With r2SCAN+rVV10 with HSE06 band edges, we obtain for Zn on Te's site in Mg3ZnTe4 (P-43m) (remark: further charges may be stable) a transition level above valence band (+2/+1) of 1.28 eV, a transition level below conduction band (+2/+1) of 1.54 eV, a transition level above valence band (+1/0) of 1.40 eV, a transition level below conduction band (+1/0) of 1.42 eV, a transition level above valence band (0/-1) of 2.27 eV and a transition level below conduction band (0/-1) of 0.55 eV.